DFT results

With MACE-MPA-0 (machine-learned potential), we obtain for Co3NiMn4 (Im-3m) a conventional cell volume of 193.1 Å³ and a number of formula units Z of 2. Calculations on Sc4C2As (Cmcm, no. 63) with DFT (r2SCAN) yield a cell volume (Z = 4) of 451.1 Å³. With r²SCAN+U, we obtain for cuprous chromite (R-3m, no. 166) a volume of the unit cell (hexagonal axes, Z = 3) of 131.2 Å³. With EAM (force field), we obtain for CoPd2Ni5 (Cmmm) a volume of the unit cell (Z = 2) of 192.9 Å³. Calculations on ScWC2 (P63/mmc) with DFT (PBEsol) yield a volume of the unit cell of 86.88 Å³ and a number of atoms in the cell of 8. Calculations on Sr2InNbO6 (Amm2, no. 38) with DFT (PBE) yield a cell volume (20 atoms) of 288.3 Å³. With DFT (r2SCAN), we obtain for LuMgCu4 (F-43m, no. 216) a unit-cell volume (24 atoms) of 356.6 Å³. With r²SCANh, we obtain for ε-Cu3Sn (Cmcm) a cell volume of 1119 Å³ and a number of formula units Z of 20. Calculations on CaHf(NH2)6 (P-1) with r²SCAN+rVV10 yield a unit-cell volume of 204.2 Å³ and a number of formula units Z of 1. With PBE0, we obtain for Zn2PN3 (Cmc21) a unit cell volume (Z = 4) of 251.3 Å³. With DFT (PBEsol), we obtain for SnSi5CGe5 (P3m1) a unit cell volume of 245.0 Å³ and a number of atoms in the cell of 12. Calculations on In7Te (Fm-3m, no. 225) with DFT (r2SCAN) yield a unit-cell volume of 895.7 Å³ and a number of atoms in the cell of 32.